Q: What does Boltzmann equation in the hybrid HSE06+D3 give for InSbS4 [No. 10] (temperature: 300)?
A: The average lattice thermal conductivity at 300 K from the Boltzmann transport equation (HSE06) is 8.41 W/mK, the lowest directional lattice thermal conductivity at 300 K from the Boltzmann transport equation with HSE06 is 2.39 W/mK, the κph anisotropy ratio (max/min, 300 K, HSE06-BTE) is 4.98, the average fractional linewidth Γ/ω at T = 300 K from the HSE06 phonon BTE is 2.06 % and the coherence fraction κC/κL at 300 K (HSE06, BTE) is 1.85 %.

Task: estimate the Boltzmann equation in the hybrid HSE06 result for ordered Sn0.625Ge0.125Si0.25 [No. 82] (temperature: 300).
Answer: average lattice thermal conductivity at 300 K from the Boltzmann transport equation (HSE06) 26.64 W/mK, lowest directional lattice thermal conductivity at 300 K from the Boltzmann transport equation with HSE06 25.00 W/mK, κph anisotropy ratio (max/min, 300 K, HSE06-BTE) 1.10, mean relative phonon linewidth at 300 K (HSE06) 0.4 % and coherence fraction κC/κL at 300 K (HSE06, BTE) 0.20 %